When rock-salt NaF in Fm-3m is calculated with r2SCAN+rVV10, the total magnetization per formula unit is 0.00 μB.
We ran r2SCAN meta-GGA on PuCrPbO6 in P-31c and found that its total magnetization per formula unit is 4.00 μB.
When Sc4GeSe3 in I4/mmm is calculated with r2SCAN meta-GGA, the total magnetization per formula unit is 0.00 μB.
We ran DFT-LDA on LaCo2As2 in Fmmm (remark: another spin order may be lower) and found that its total magnetization per formula unit is 1.62 μB.
We ran r2SCAN+U on VLi5O4F in Cc and found that its total magnetization per formula unit is 1.00 μB.
We ran r2SCAN meta-GGA on Ni3Ca2Ge in R-3m and found that its total magnetization per formula unit is 0.00 μB.
When Cu3PdCa4 in Pm is calculated with r2SCAN meta-GGA, the total magnetization per formula unit is 0.00 μB.
We ran r2SCAN meta-GGA on Cu4SrBa in P6/mmm and found that its total magnetization per formula unit is 0.00 μB.
We ran PBE+U on CrFeCsF6 in Imma and found that its total magnetization per formula unit is 0.00 μB.
When RuThP in I4_1md is calculated with r2SCAN meta-GGA, the total magnetization per formula unit is 0.00 μB.
When Al6Ni5Ti4Li5 in R3m is calculated with DFT (PBE), the total magnetization per formula unit is 0.00 μB.
We ran optB88-vdW on NbTi2LaO7 in Cmcm (remark: another spin order may be lower) and found that its total magnetization per formula unit is 1.80 μB.
We ran vdW-DF3-opt2 on ZrSe5 in Cmcm and found that its total magnetization per formula unit is 0.00 μB.
We ran DFT-LDA on Pt7Co in I4/mmm (remark: another spin order may be lower) and found that its total magnetization per formula unit is 3.25 μB.
When Ag4MnVO6 in C2/c is calculated with r2SCAN meta-GGA (remark: another spin order may be lower), the total magnetization per formula unit is 4.00 μB.
We ran r2SCAN meta-GGA on SnCoLa in P6_3/mmc and found that its total magnetization per formula unit is 0.00 μB.